{"formula": "Li3PO4", "sg": "Pnma", "xc": "r2SCAN", "ratio of bulk modulus to shear modulus": 1.74, "P-wave velocity VP [km s⁻¹]": 7.41, "transverse speed of sound [km s⁻¹]": 4.23, "average elastic wave velocity vm [km s⁻¹]": 4.70, "Debye temperature TD [K]": 654, "κph,min [W m⁻¹ K⁻¹]": 1.9}
{"formula": "V2Mo7", "sg": "P-3m1", "xc": "r2SCAN", "remark": "metallic, and in good metals electrons carry most of the heat", "ratio of bulk modulus to shear modulus": 2.30, "P-wave velocity VP [km s⁻¹]": 6.55, "transverse speed of sound [km s⁻¹]": 3.44, "average elastic wave velocity vm [km s⁻¹]": 3.84, "Debye temperature TD [K]": 463, "κph,min [W m⁻¹ K⁻¹]": 1.2}
{"formula": "hexagonal Mg4Pt2AlGe", "sg": "P-6m2, No. 187", "xc": "r2SCAN", "remark": "metallic, and in good metals electrons carry most of the heat", "ratio of bulk modulus to shear modulus": 1.61, "P-wave velocity VP [km s⁻¹]": 5.12, "transverse speed of sound [km s⁻¹]": 2.99, "average elastic wave velocity vm [km s⁻¹]": 3.31, "Debye temperature TD [K]": 379, "κph,min [W m⁻¹ K⁻¹]": 0.91}
{"formula": "tetragonal CaPd4In3", "sg": "P4/mmm, No. 123", "xc": "r2SCAN", "remark": "metallic, and in good metals electrons carry most of the heat", "ratio of bulk modulus to shear modulus": 3.29, "P-wave velocity VP [km s⁻¹]": 4.02, "transverse speed of sound [km s⁻¹]": 1.87, "average elastic wave velocity vm [km s⁻¹]": 2.10, "Debye temperature TD [K]": 238, "κph,min [W m⁻¹ K⁻¹]": 0.62}